First-principles data

Within r²SCAN, CaAlSi (P63/mmc) is found to have an electrons per atom (filled shells, Al 3p) of 2.4, a band centre from the Fermi level (filled shells, Al 3p) of -3.60 eV, an electrons per atom (filled shells, Si 3p) of 3.6 and a band centre from the Fermi level (filled shells, Si 3p) of -3.04 eV.
Nb₄Pt₅Ge₅ (No. 82) was studied in HSE06, where its theoretical least direct gap equals 1.67 eV, its theoretical band gap with spin-orbit coupling equals 1.39 eV and its theoretical least direct gap with spin-orbit coupling equals 1.59 eV.
beta-sodium vanadium oxyphosphate was studied in r2SCAN+U, where its elastic constant (C44) equals 74.0 GPa, its elastic constant (C55) equals 64.2 GPa and its elastic constant (C66) equals 64.5 GPa.
Pr₃Tl₅(110) (No. 63) (Tl termination above Tl and 2 Pr) was studied in r²SCAN, where its tensile surface stress averaged over directions equals 0.4 N/m.